Formula & Space group & Case & Method & Remark & Result \\
\hline
SrZrO2S & P4mm, tetragonal & - & DFT-r2SCAN & - & second-order elastic constant C11 199 GPa; second-order elastic constant C12 67.4 GPa; second-order elastic constant C13 72.4 GPa; second-order elastic constant C33 93.2 GPa; second-order elastic constant C44 31.7 GPa; second-order elastic constant C66 79.3 GPa \\
SrSn2Se3 & Immm & - & r2SCAN+rVV10 & - & mass density 5.50 g/cc \\
ordered W0.5Mo0.5Co3 & Pmm2, orthorhombic & - & DFT-r2SCAN & - & W 5d PDOS at EF (states/eV/W atom) 0.42; Mo 4d PDOS at EF (states/eV/Mo atom) 0.51; Co 3d PDOS at EF (states/eV/Co atom) 0.79 \\
CaAu2O4 & I4_1/a, tetragonal & - & r2SCAN + spin-orbit coupling & - & intrinsic electrical conductivity divided by the relaxation time at 900 K 6.5e-05 ×10¹⁸ per Ω m s \\
LaGaOSe2 & Pca2_1, orthorhombic & electron transport & HSE06 + spin-orbit coupling & - & absolute Seebeck coefficient S(T = 300 K) at doping level N = 1e+18 cm⁻³ -505 μV K⁻¹; absolute Seebeck coefficient S(T = 300 K) at doping level N = 1e+19 cm⁻³ -309 μV K⁻¹; absolute Seebeck coefficient S(T = 300 K) at doping level N = 1e+20 cm⁻³ -131 μV K⁻¹ \\
PtGe2 (platinum digermanide) & Pnnm, orthorhombic & - & DFT-r2SCAN & - & reflectivity at 450 nm 49 %; reflectivity at 550 nm 43 %; reflectivity at 633 nm 41 %; reflectivity at 650 nm 40 % \\
CaRh2P2 (103) & I4/mmm, tetragonal & terminated by Rh over P & DFT-r2SCAN & - & work function 3.7 eV \\
Gd2Ag2In & P4/mbm, tetragonal & - & DFT-HSE06 & - & total magnetic moment per atom 3.0 μ_B/atom \\
iron-cobalt-yttrium glass (68 at.% Fe, 19 at.% Co and 13 at.% Y) & - & - & DFT-r2SCAN & a learned potential made the glass & ρ 7.103 g/cc; formation energy per atom 0.081 eV/atom \\
monoclinic hafnia & - & Si–Sc defect pair (Si_Hf–Sc_Hf) & DFT-HSE06 & - & binding energy (> 0 is attractive) for Fermi energy at mid-gap 0.26 eV; binding energy (> 0 is attractive) for neutral defects 0.77 eV \\
Fe3Ir5 & Cmmm & - & r2SCAN+DMFT at 600 K with a fixed double counting, paramagnetic & - & computed paramagnetic-phase band gap from dynamical mean-field theory 0.0 eV; largest DMFT instantaneous on-site magnetic moment (z component) 2.32 μ_B; largest long-lived local moment of the paramagnet along a single axis from dynamical mean-field theory 1.66 μ_B \\
Ge4TeSe3 & R3m & electrons & HSE06 + spin-orbit coupling & - & absolute Seebeck coefficient S(T = 900 K) at doping level N = 1e+18 cm⁻³ -28 μV K⁻¹; absolute Seebeck coefficient S(T = 900 K) at doping level N = 1e+19 cm⁻³ -112 μV K⁻¹; absolute Seebeck coefficient S(T = 900 K) at doping level N = 1e+20 cm⁻³ -178 μV K⁻¹; absolute Seebeck coefficient S(T = 900 K) at doping level N = 1e+21 cm⁻³ -85 μV K⁻¹ \\